Calculations on Ca₂MgTe₃ in P3̄m1 with DFT (PBEsol) yield a lowest Γ-point phonon frequency excluding acoustic modes (imaginary reported as negative) of 66.58 cm-1, a mean electronic dielectric constant ε_∞ of 7.426, a directionally averaged linear coefficient of thermal expansion (CTE) at 300 K of 16.18 ppm/°C, a linear thermal expansion coefficient perpendicular to the c axis at 300 K of 16.75 ppm/°C, a CTE ∥ c at 300 K of 15.03 ppm/°C and an overall Grueneisen parameter (T = 300 K) of 1.546.
With DFT (PBEsol), we obtain for InAlPSb in P2221 (on the lattice of InAlAsSb) a lowest Γ-point phonon frequency excluding acoustic modes (imaginary reported as negative) of 51.46 cm-1.
With PET-OMat-S (machine-learned potential), we obtain for Ga₂AlAs₃ in Cmc2₁ a lowest Γ-point phonon frequency excluding acoustic modes (imaginary reported as negative) of 59.03 cm-1, a mean κ_lat (T = 300 K) of 25.19 W m⁻¹ K⁻¹ and an orientation-averaged phonon thermal conductivity at 300 K for isotopically pure material of 25.52 W m⁻¹ K⁻¹.
With SevenNet-l3i5 (machine-learned potential), we obtain for SrFe2O6 in P-31m (remark: not the ground state) a lowest Γ-point phonon frequency excluding acoustic modes (imaginary reported as negative) of 109.4 cm-1.
Calculations on half-Heusler ZrRuTe with PET-OMat-S (machine-learned potential) yield a lowest Γ-point phonon frequency excluding acoustic modes (imaginary reported as negative) of 173.5 cm-1.
With rVV10, we obtain for Zr₃SeTe₅ in P3m1 (biaxially strained by +0.8% in the (0001) plane) a lowest Γ-point phonon frequency excluding acoustic modes (imaginary reported as negative) of 20.63 cm-1.
With DFT (PBEsol), we obtain for Sr4ZrPb3O12 in P-1 (+0.8% biaxial strain in the (010) plane) a lowest Γ-point phonon frequency excluding acoustic modes (imaginary reported as negative) of 65.91 cm-1, a mean electronic dielectric constant ε_∞ of 5.764 and a mean long-wavelength refractive index of 2.401.
Calculations on Pd₂Si in Immm with HSE06 hybrid DFT yield a lowest Γ-point phonon frequency excluding acoustic modes (imaginary reported as negative) of 94.37 cm-1.